Calculated properties

| compound | space group | functional | remark | bulk elastic modulus [GPa] |
|---|---|---|---|---|
| VFeCoAg | Pmmm | DFT (r2SCAN) | doubtful: it relaxed to a cell whose proportions differ from the given one's by over 8% | 113 |
| Sc3RuGa2 | P4/mmm | DFT (r2SCAN) | - | 104 |
| Sr2MgCdAl8 | Immm | SevenNet-l3i5 (machine-learned potential) | - | 49 |
| ScAl7N8 | Cm | DFT (r2SCAN) | - | 199 |
| Sn(IO3)4 | P-1 | r2SCAN+rVV10 | - | 42 |
| Hf3TaN | Pm-3m | DFT (r2SCAN) | - | 176 |
| YRhP | P213 | DFT (r2SCAN) | - | 133 |
| MgZnCoF6 | P-31c | r2SCAN+U | - | 105 |
| La2CoNiGe4 | Amm2 | DFT (r2SCAN) | - | 97 |
| Ga7P3Bi2Sb2 | R3m | PET-OMat-S (machine-learned potential) | - | 49 |
| Na3Fe(PO4)2 | C2/c | r2SCAN+U | - | 85 |
| CaLa2Sn | P4/mmm | DFT (r2SCAN) | - | 39 |
| C3H9N9O2 | P21 | r2SCAN+rVV10 | - | 21 |
| La2YSb3 | Immm | r2SCAN+rVV10 | - | 60 |
| BaLaFeSnO6 | Pc | PET-OMat-S (machine-learned potential) | not the ground state | 142 |
| Sr12Fe8O27 | P-1 | r2SCAN+U | - | 133 |
| Hf2Fe3Sn | P63/mmc | DFT (r2SCAN) | - | 133 |
| Nb2CuAl3 | R-3m | DFT (r2SCAN) | - | 163 |
| Gd2Si2O7 | P21/c | DFT (r2SCAN) | - | 113 |
| SrPt3As | P4mm | DFT (r2SCAN) | - | 131 |
| Mo2O3 | Pbcn | r2SCAN+U | - | 210 |
| CaMgAu2Ga2 | P-3m1 | DFT (r2SCAN) | - | 73 |
| LiZnAs | P63/mmc | DFT-PBEsol | - | 45 |
| Y4Rh7Ga6 | Im-3m | DFT (r2SCAN) | - | 129 |
| Li2CdSiS2Te2 | Fmm2 | DFT-PBEsol | - | 34 |
| Ag5Zn3 | P4/mmm | DFT (r2SCAN) | - | 105 |
| NbMo3 | Fm-3m | MACE-MPA-0 (machine-learned potential) | - | 299 |
| Sr4CrTa3O12 | Im-3m | r2SCAN+U | - | 190 |
| Bi4Se3S3 | R3m | r2SCAN+D4 | - | 32 |
| TiAl3-type Pd3In | - | DFT (r2SCAN) | - | 161 |
| WP4O13 | P-1 | r2SCAN+rVV10 | - | 33 |
| Al2PAs | Pmn21 | PET-OMAD-S (machine-learned potential) | - | 75 |